First-principles data

Ag3PtCu2Al2 [Fmmm] / r2SCAN / electronic DOS in a window of about ±0.4 eV centered on the Fermi energy 0.313 states/eV per atom / highest Γ-point phonon frequency of the simulation cell 272.8 1/cm
TiPt2Cu [P4/mmm], Mn substituting for Cu, 1 in 8 / optPBE-vdW / electronic DOS in a window of about ±0.4 eV centered on the Fermi energy 0.551 states/eV per atom / DOS spin polarization near EF -13.35 % / total spin moment per cell 4.122 Bohr magnetons / largest atomic spin magnetic moment 3.688 Bohr magnetons
tetragonal Co4CuFeSc2C2 [I4/mmm] / HSE06 (remark: doubtful: the cells may be in different spin or electronic states, so their differences needn't come from the stated change) / electronic DOS in a window of about ±0.4 eV centered on the Fermi energy 0.334 states/eV per atom / highest Γ-point phonon frequency of the simulation cell 740.0 1/cm
CaAg4P2 [P42/mnm], neutral Ag-on-Ca antisite, 28-atom cell / OFR2 / electronic DOS in a window of about ±0.4 eV centered on the Fermi energy 0.209 states/eV per atom
TiNbGe [P4/nmm], Mg substituting for Ti, 1 in 8 / HSE06 / electronic DOS in a window of about ±0.4 eV centered on the Fermi energy 0.518 states/eV per atom
orthorhombic ZrHf2N [Cmmm] / LDA / electronic DOS in a window of about ±0.4 eV centered on the Fermi energy 0.525 states/eV per atom
RuWO5 [Pmma] / r2SCAN (remark: doubtful: the average over energy may be far from the value at the Fermi level itself, and can even change the other way) / electronic DOS in a window of about ±0.4 eV centered on the Fermi energy 0.186 states/eV per atom
trigonal VNb4TaC3 [P3m1], neutral native tantalum interstitial (Ta_i), 36-atom cell / r2SCAN / electronic DOS in a window of about ±0.4 eV centered on the Fermi energy 0.470 states/eV per atom
monoclinic AuAgPdSe [C2/m], 2 + 2 superlattice / PBEsol / electronic DOS in a window of about ±0.4 eV centered on the Fermi energy 0.315 states/eV per atom
triclinic Cu2C3S3 [P-1], magnesium incorporated on the sulfur sublattice (Mg_S) (site 1 of 3), 1 in 12 / PBEsol / electronic DOS in a window of about ±0.4 eV centered on the Fermi energy 0.150 states/eV per atom
orthorhombic Sn2Zn2La3 [Immm], neutral tin vacancy (V_Sn), 35-atom cell / HSE06 / electronic DOS in a window of about ±0.4 eV centered on the Fermi energy 0.719 states/eV per atom
tetragonal Co3Al3Pt2Ir4 [I4/mmm] / r²SCAN-L / electronic DOS in a window of about ±0.4 eV centered on the Fermi energy 0.773 states/eV per atom / DOS spin polarization near EF -2.09 % / largest atomic spin magnetic moment 1.717 Bohr magnetons